formula, space group, functional, result
zinc aluminum tin nitride (ZnAl₂SnN₄), "I-42m, tetragonal", DFT (PBEsol), cell volume V 189.4 Å³; number of formula units Z 2
intermetallic CoNi₇, "I4/mmm, tetragonal", DFT (PBEsol), cell volume V 165.9 Å³; number of atoms in the cell 16
intermetallic CoPd₂Cu₃Sn₂, "Pmmm, orthorhombic", PET-OMat-S (machine-learned potential), cell volume V (8 atoms) 118.7 Å³
Al₄As₄InSb, "Imm2, orthorhombic", r2SCAN+SOC, cell volume V 503.6 Å³; number of formula units Z 2
intermetallic TiRuRhMg, "F-43m, cubic", DFT (PBEsol), cell volume V 228.2 Å³; number of formula units Z 4
intermetallic YMg₇Zn₅, "Imm2, orthorhombic", DFT (r2SCAN), cell volume V 493.0 Å³; number of formula units Z 2; volume per atom 18.96 Å³
sodium silver oxide (NaAgO), "P4₂/mmc, tetragonal", DFT (PBEsol), cell volume V (6 atoms) 87.76 Å³
strontium palladium bromide (SrPdBr₆), "R-3, rhombohedral", DFT (r2SCAN), "cell volume V (hexagonal axes, 24 atoms) 737.3 Å³"
rock-salt ScN, Fm-3m, SevenNet-l3i5 (machine-learned potential), cell volume V (8 atoms) 91.77 Å³
yttrium gallium nitride (YGaN₂), "Pmc2₁, orthorhombic", hybrid DFT (HSE06), cell volume V (Z = 2) 115.0 Å³
NiCo6Ge, P-6m2, vdW-DF2, cell volume V 95.77 Å³; number of formula units Z 1
SrLaAl, P63/mmc, DFT (r2SCAN), cell volume V 201.2 Å³; number of formula units Z 2; volume per atom 33.54 Å³